First-principles data

PBEsol+U predicts that MoRbSO6 (space group P312) has a unit cell volume of 131.6 Å³ and a number of formula units Z of 1.